Computed values

tetragonal SiO2 (space group I-42d)
functional: rigid-ion Morse (force field)
remark: doubtful
cell volume (Z = 4): 204.2 Å³